First-principles data

With r2SCAN meta-GGA, we obtain for La2Rh2In (P4/mbm) a unit cell volume of 233.9 Å³ and a number of atoms in the cell of 10.
Calculations on HfCsTe2 (R3m) with BEEF-vdW yield a cell volume (hexagonal axes, Z = 3) of 423.3 Å³ and a volume per atom of 35.27 Å³.
With DFT-LDA, we obtain for alpha-aluminium hydride a conventional cell volume (hexagonal axes) of 186.6 Å³ and a number of formula units Z of 6.
With GFN1-xTB (tight binding), we obtain for zinc-blende germanium carbide a volume of the conventional unit cell of 99.36 Å³ and a number of formula units Z of 4.
Calculations on In2Sn2O7 (C2/m) with DFT (PBEsol) yield a conventional cell volume (22 atoms) of 328.8 Å³ and a volume per atom of 14.94 Å³.
With MS0, we obtain for GaRhZrMg (F-43m) a volume of the unit cell (Z = 4) of 270.9 Å³.
Calculations on InSbSe3 (R3m) with rVV10 yield a unit cell volume (hexagonal axes) of 412.4 Å³ and a number of atoms in the cell of 15.
With r2SCAN+rVV10, we obtain for K2As2P (Fmmm) a volume of the conventional unit cell of 1196 Å³ and a number of formula units Z of 8.
With r2SCAN meta-GGA, we obtain for ZnBe4Pt (F-43m) a unit cell volume of 232.3 Å³, a number of formula units Z of 4 and a volume per atom of 9.680 Å³.
With r2SCAN+D3(BJ), we obtain for Sn3Ge5 (Pm) a unit cell volume of 431.1 Å³ and a number of atoms in the cell of 16.
With PET-OMAD-S (machine-learned potential), we obtain for Sn5Si7 (Cm) a unit cell volume of 653.3 Å³ and a number of atoms in the cell of 24.
With HSE06+D3, we obtain for ZrSSe (P3m1) a conventional cell volume of 73.83 Å³ and a number of atoms in the cell of 3.
With r2SCAN+D3(BJ), we obtain for ordered Y2S2Te0.5Se0.5 (C2/m) a unit cell volume of 570.3 Å³ and a number of atoms in the cell of 20.
Calculations on InZnRh2V2 (P4mm) with r2SCAN meta-GGA yield a cell volume V of 90.73 Å³ and a number of formula units Z of 1.
Calculations on Cd4SSeTe2 (I-42m) with MACE-MPA-0 (machine-learned potential) yield a volume of the conventional unit cell of 514.0 Å³ and a number of formula units Z of 2.
With r2SCAN+D3(BJ), we obtain for KSe (P63/mmc) a unit cell volume (8 atoms) of 263.1 Å³.
Calculations on Al4Se3S3 (Cm) with r2SCAN+D3(BJ) yield a unit-cell volume of 422.8 Å³, a number of formula units Z of 2 and a volume per atom of 21.14 Å³.
With OFR2, we obtain for Al5AgNi4 (P4/mmm) a unit cell volume of 125.1 Å³, a number of atoms in the cell of 10 and a volume per atom of 12.51 Å³.
Calculations on Pd6CuSn2 (P42/mnm) with r2SCAN meta-GGA yield a cell volume V (Z = 2) of 280.6 Å³.
Calculations on VTa2Si6 (C222) with DFT (PBEsol) yield a cell volume (18 atoms) of 247.8 Å³.
With DFT-LDA, we obtain for Zn3Cd3Te5Se (Cm) a unit-cell volume (24 atoms) of 689.5 Å³.
Calculations on SnGeIn2Te5 (R3m) with rev-vdW-DF2 yield a unit-cell volume (hexagonal axes, Z = 3) of 830.2 Å³.
Calculations on NbK7SiSe8 (P-4) with r2SCAN meta-GGA yield a volume of the unit cell (Z = 1) of 571.2 Å³.
With DFT (PBEsol), we obtain for In5BP6 (C2/m) a unit-cell volume of 460.8 Å³, a number of formula units Z of 2 and a volume per atom of 19.20 Å³.